formula  space group  system  method  remark  result
AgCuHgGeS4  I-4  Ge vacancy  r2SCAN with HSE06 band edges  further charges may be stable  zero-phonon energy for hole capture at a centre of charge +1 0.52 eV; Franck–Condon shift for hole capture at charge +1 0.38 eV; mean energy of the phonons coupled to hole capture by a centre of charge +1 16 meV; lower bound to the Huang-Rhys S factor for hole capture at a centre in charge state +1 24.0; classical barrier ΔEb for non-radiative hole capture in the +1 charge state 0.01 eV
monoclinic hafnium(IV) oxide  P2_1/c  F on the O site (F_{O}), site 4e at 0.43 0.17 0.66  DD-RSH-CAM  -  zero-phonon energy for hole capture at a centre of charge 0 6.20 eV; Franck–Condon shift for hole capture at charge 0 1.07 eV; mean energy of the phonons coupled to hole capture by a centre of charge 0 65 meV; lower bound to the Huang-Rhys S factor for hole capture at a centre in charge state 0 16.4; classical barrier ΔEb for non-radiative hole capture in the 0 charge state 6.15 eV; luminescence band maximum for radiative capture of a hole by the defect with charge 0 5.13 eV
Sc3GaTe6  Cmc2_1  Ga-on-Te antisite defect (Ga_{Te}), site 4a at 0 0.46 0.8  r2SCAN+rVV10 with HSE06 band edges  further charges may be stable  zero-phonon energy for hole capture at a centre of charge 0 0.78 eV; Franck–Condon shift for hole capture at charge 0 0.38 eV; mean energy of the phonons coupled to hole capture by a centre of charge 0 14 meV; lower bound to the Huang-Rhys S factor for hole capture at a centre in charge state 0 26.6; classical barrier ΔEb for non-radiative hole capture in the 0 charge state 0.11 eV; luminescence band maximum for radiative capture of a hole by the defect with charge 0 0.40 eV
Sr2SnS4  Ama2  Sr-on-Sn antisite defect (Sr_{Sn})  r2SCAN+rVV10 with HSE06 band edges  -  zero-phonon line for electron capture in charge state +2 2.22 eV; lattice relaxation energy for electron capture by the +2 charge state 1.51 eV; average phonon energy for electron capture in charge state +2 34 meV; lower limit of the Huang-Rhys parameter for electron capture at q = +2 45.0; classical nonradiative multiphonon (NMP) barrier for electron capture in charge state +2 0.08 eV; peak photon energy emitted if electron capture by the +2 charge state is radiative 0.71 eV
RbTmO2  R-3m  V on Tm's site  r2SCAN with HSE06 band edges  -  zero-phonon energy for hole capture at a centre of charge 0 2.86 eV; Franck–Condon shift for hole capture at charge 0 1.05 eV; mean energy of the phonons coupled to hole capture by a centre of charge 0 55 meV; lower bound to the Huang-Rhys S factor for hole capture at a centre in charge state 0 18.9; classical barrier ΔEb for non-radiative hole capture in the 0 charge state 0.78 eV; luminescence band maximum for radiative capture of a hole by the defect with charge 0 1.81 eV
scheelite lutetium orthoniobate  -  Zr on the Lu site (Zr_{Lu})  r2SCAN with HSE06 band edges  further charges may be stable  zero-phonon energy for hole capture at a centre of charge 0 4.38 eV; Franck–Condon shift for hole capture at charge 0 0.84 eV; mean energy of the phonons coupled to hole capture by a centre of charge 0 77 meV; lower bound to the Huang-Rhys S factor for hole capture at a centre in charge state 0 10.9; classical barrier ΔEb for non-radiative hole capture in the 0 charge state 3.75 eV; luminescence band maximum for radiative capture of a hole by the defect with charge 0 3.54 eV
Ag2MgSiS4  I-4  P on the Si site (P_{Si})  r2SCAN with HSE06 band edges  -  zero-phonon energy for hole capture at a centre of charge 0 2.18 eV; Franck–Condon shift for hole capture at charge 0 0.76 eV; mean energy of the phonons coupled to hole capture by a centre of charge 0 33 meV; lower bound to the Huang-Rhys S factor for hole capture at a centre in charge state 0 22.9; classical barrier ΔEb for non-radiative hole capture in the 0 charge state 0.65 eV; luminescence band maximum for radiative capture of a hole by the defect with charge 0 1.41 eV
Ge2SiS4  P2_1/c  interstitial S (S_{i})  r2SCAN+rVV10 with HSE06 band edges  further charges may be stable  zero-phonon line for electron capture in charge state +2 2.66 eV; lattice relaxation energy for electron capture by the +2 charge state 1.47 eV; average phonon energy for electron capture in charge state +2 21 meV; lower limit of the Huang-Rhys parameter for electron capture at q = +2 69.2; classical nonradiative multiphonon (NMP) barrier for electron capture in charge state +2 0.24 eV; peak photon energy emitted if electron capture by the +2 charge state is radiative 1.19 eV
PZT 25/75  I4mm  Al on the Ti site (Al_{Ti}), site 4b at 0 0.5 0.27  r2SCAN with HSE06 band edges  further charges may be stable  zero-phonon line for electron capture in charge state 0 3.05 eV; lattice relaxation energy for electron capture by the 0 charge state 0.98 eV; average phonon energy for electron capture in charge state 0 42 meV; lower limit of the Huang-Rhys parameter for electron capture at q = 0 23.1; classical nonradiative multiphonon (NMP) barrier for electron capture in charge state 0 1.10 eV; peak photon energy emitted if electron capture by the 0 charge state is radiative 2.08 eV
dolomite-type barium titanium borate  R-3  O vacancy (V_{O})  r2SCAN with HSE06 band edges  further charges may be stable; The perfect crystal gains by a distortion that a defect or a carrier set off in another calculation, so it is probably unstable at 0 K, and these numbers are for the undistorted form  zero-phonon energy for hole capture at a centre of charge +1 3.05 eV; Franck–Condon shift for hole capture at charge +1 1.12 eV; mean energy of the phonons coupled to hole capture by a centre of charge +1 97 meV; classical barrier ΔEb for non-radiative hole capture in the +1 charge state 0.82 eV; luminescence band maximum for radiative capture of a hole by the defect with charge +1 1.92 eV; PL FWHM (300 K, hole capture, initial charge +1) 0.79 eV
yttrium thiophosphate  I4_1/acd  Cr on the Y site (Cr_{Y}), site 8a at 0 0.25 0.38  r2SCAN with HSE06 band edges  further charges may be stable  zero-phonon energy for hole capture at a centre of charge -1 1.72 eV; Franck–Condon shift for hole capture at charge -1 0.59 eV; mean energy of the phonons coupled to hole capture by a centre of charge -1 28 meV; lower bound to the Huang-Rhys S factor for hole capture at a centre in charge state -1 21.4; classical barrier ΔEb for non-radiative hole capture in the -1 charge state 0.54 eV; luminescence band maximum for radiative capture of a hole by the defect with charge -1 1.13 eV
Sr6TiO8  Fm-3m  Ho on the Sr site (Ho_{Sr})  r2SCAN with HSE06 band edges  further charges may be stable  zero-phonon energy for hole capture at a centre of charge 0 3.59 eV; Franck–Condon shift for hole capture at charge 0 1.18 eV; mean energy of the phonons coupled to hole capture by a centre of charge 0 54 meV; lower bound to the Huang-Rhys S factor for hole capture at a centre in charge state 0 22.1; classical barrier ΔEb for non-radiative hole capture in the 0 charge state 1.22 eV; luminescence band maximum for radiative capture of a hole by the defect with charge 0 2.40 eV
CdZn4Se4S  Imm2  Se vacancy (V_{Se}), site 4d at 0 0.3 0.27  r2SCAN with HSE06 band edges  further charges may be stable  zero-phonon line for electron capture in charge state +1 1.29 eV; lattice relaxation energy for electron capture by the +1 charge state 1.19 eV; average phonon energy for electron capture in charge state +1 10 meV; lower limit of the Huang-Rhys parameter for electron capture at q = +1 120.6; classical nonradiative multiphonon (NMP) barrier for electron capture in charge state +1 0.00 eV
AgBi4F13  I-4  Sr on the Ag site (Sr_{Ag})  r2SCAN with HSE06 band edges  further charges may be stable  zero-phonon energy for hole capture at a centre of charge 0 4.25 eV; Franck–Condon shift for hole capture at charge 0 1.94 eV; mean energy of the phonons coupled to hole capture by a centre of charge 0 30 meV; lower bound to the Huang-Rhys S factor for hole capture at a centre in charge state 0 64.9; classical barrier ΔEb for non-radiative hole capture in the 0 charge state 0.69 eV; luminescence band maximum for radiative capture of a hole by the defect with charge 0 2.31 eV
AZTS  I-42m  Sn vacancy (V_{Sn})  r2SCAN with HSE06 band edges  further charges may be stable  zero-phonon line for electron capture in charge state 0 0.82 eV; lattice relaxation energy for electron capture by the 0 charge state 0.74 eV; average phonon energy for electron capture in charge state 0 14 meV; classical nonradiative multiphonon (NMP) barrier for electron capture in charge state 0 0.00 eV
MgCdSi2P4  I-4  P vacancy (V_{P})  r2SCAN with HSE06 band edges  -  zero-phonon line for electron capture in charge state +1 1.09 eV; lattice relaxation energy for electron capture by the +1 charge state 0.31 eV; average phonon energy for electron capture in charge state +1 31 meV; lower limit of the Huang-Rhys parameter for electron capture at q = +1 10.0; classical nonradiative multiphonon (NMP) barrier for electron capture in charge state +1 0.48 eV; peak photon energy emitted if electron capture by the +1 charge state is radiative 0.78 eV
Ba2CaC6O6N6  R-3  Li on the Ca site (Li_{Ca})  r2SCAN with HSE06 band edges  further charges may be stable  zero-phonon line for electron capture in charge state 0 4.88 eV; lattice relaxation energy for electron capture by the 0 charge state 1.14 eV; average phonon energy for electron capture in charge state 0 114 meV; classical nonradiative multiphonon (NMP) barrier for electron capture in charge state 0 3.04 eV; peak photon energy emitted if electron capture by the 0 charge state is radiative 3.73 eV; emission linewidth at 300 K for electron capture by the 0 charge state 0.86 eV
Ca3AsN  Pnma  C on N's site  r2SCAN with HSE06 band edges  -  zero-phonon energy for hole capture at a centre of charge -1 0.91 eV; Franck–Condon shift for hole capture at charge -1 0.36 eV; mean energy of the phonons coupled to hole capture by a centre of charge -1 38 meV; lower bound to the Huang-Rhys S factor for hole capture at a centre in charge state -1 9.4; classical barrier ΔEb for non-radiative hole capture in the -1 charge state 0.21 eV; luminescence band maximum for radiative capture of a hole by the defect with charge -1 0.55 eV
Ti2O(PO4)2  P-1  Ta on the Ti site (Ta_{Ti}), site 2i at 0.28 0.77 0.15  r2SCAN with HSE06 band edges  further charges may be stable  zero-phonon energy for hole capture at a centre of charge 0 3.54 eV; Franck–Condon shift for hole capture at charge 0 1.17 eV; mean energy of the phonons coupled to hole capture by a centre of charge 0 104 meV; lower bound to the Huang-Rhys S factor for hole capture at a centre in charge state 0 11.3; classical barrier ΔEb for non-radiative hole capture in the 0 charge state 1.19 eV; luminescence band maximum for radiative capture of a hole by the defect with charge 0 2.37 eV
wolframite-type MgWO4  P2/c  interstitial Mg  r2SCAN with HSE06 band edges  further charges may be stable  zero-phonon energy for hole capture at a centre of charge +1 3.91 eV; Franck–Condon shift for hole capture at charge +1 0.48 eV; mean energy of the phonons coupled to hole capture by a centre of charge +1 80 meV; lower bound to the Huang-Rhys S factor for hole capture at a centre in charge state +1 6.0; classical barrier ΔEb for non-radiative hole capture in the +1 charge state 6.07 eV; luminescence band maximum for radiative capture of a hole by the defect with charge +1 3.43 eV
wurtzite beryllium selenide  -  Br on the Se site (Br_{Se})  r2SCAN with HSE06 band edges  -  zero-phonon energy for hole capture at a centre of charge -1 2.68 eV; Franck–Condon shift for hole capture at charge -1 1.01 eV; mean energy of the phonons coupled to hole capture by a centre of charge -1 54 meV; classical barrier ΔEb for non-radiative hole capture in the -1 charge state 0.68 eV; luminescence band maximum for radiative capture of a hole by the defect with charge -1 1.66 eV; PL FWHM (300 K, hole capture, initial charge -1) 0.62 eV
Sr2In2O5  C2/m  N on the O site (N_{O}), site 4i at 0.35 0 0.08  r2SCAN with HSE06 band edges  -  zero-phonon energy for hole capture at a centre of charge -1 1.67 eV
β-Zn2P2O7  C2/m  C on O's site, site 2c at 0 0 0.5  r2SCAN with HSE06 band edges  -  zero-phonon energy for hole capture at a centre of charge -2 3.38 eV; Franck–Condon shift for hole capture at charge -2 1.36 eV; mean energy of the phonons coupled to hole capture by a centre of charge -2 64 meV; classical barrier ΔEb for non-radiative hole capture in the -2 charge state 0.74 eV; luminescence band maximum for radiative capture of a hole by the defect with charge -2 2.01 eV; PL FWHM (300 K, hole capture, initial charge -2) 0.76 eV
lithium hexafluorotantalate  R-3  F vacancy (V_{F})  r2SCAN with HSE06 band edges  -  zero-phonon energy for hole capture at a centre of charge 0 6.74 eV; Franck–Condon shift for hole capture at charge 0 1.80 eV; mean energy of the phonons coupled to hole capture by a centre of charge 0 51 meV; lower bound to the Huang-Rhys S factor for hole capture at a centre in charge state 0 35.1; classical barrier ΔEb for non-radiative hole capture in the 0 charge state 3.41 eV; luminescence band maximum for radiative capture of a hole by the defect with charge 0 4.95 eV